{"formula": "CrNiRh", "sg": "Amm2", "case": "no spin", "xc": "r2SCAN", "density ρ [g/cm³]": 9.96, "cohesive energy [eV atom⁻¹]": 4.44, "N(EF) [per eV per atom]": 0.957}
{"formula": "rhombohedral ordered Si0.5Ge2.5N4", "sg": "R-3m", "xc": "PBE", "remark": "doubtful: it includes the strain energy of another functional's geometry", "mixing energy relative to Si3N4 and Ge3N4 in the Fd-3m structure [meV/atom]": 1.696}
{"formula": "monoclinic Pt2AuS2Cl2", "sg": "C2/m", "xc": "r²SCAN+D4", "cell volume per atom [Å3/atom]": 22.6}
{"formula": "YPaPt2", "sg": "Pmc21", "xc": "r2SCAN", "density ρ [g/cm³]": 13.39, "cohesive energy [eV atom⁻¹]": 6.65, "N(EF) [per eV per atom]": 0.869}
{"formula": "triclinic K5Ti3O8", "sg": "P-1", "xc": "r²SCAN+rVV10", "total magnetic moment per atom [μB per atom]": 0.00}
{"formula": "NiWF6", "sg": "R-3", "xc": "r²SCAN+U", "total magnetic moment per atom [μB per atom]": 0.00}
{"formula": "rock-salt TaC", "sg": "Fm-3m", "case": "-1.6% biaxial strain in the (001) plane", "xc": "PBEsol", "density ρ [g/cm³]": 15.03, "average nearest-neighbor distance [Å]": 2.184, "shortest C–neighbor distance in the first coordination shell [Å]": 2.184, "maximum distance from C to its first-shell neighbors [Å]": 2.234, "εzz (z normal to the (001) plane) [%]": 0.630, "measured": "unstrained TaC (NaCl type, Fm-3m): density 14.53 g/cm³ (theoretical (from lattice))"}
{"formula": "zinc-blende ZnSe", "sg": "F-43m", "case": "+2% uniaxial strain along [001]", "xc": "HSE06@PBE", "calculated smallest direct gap [eV]": 2.305, "measured": "unstrained ZnSe (zincblende, F-43m): band gap 2.7 eV (298 K)"}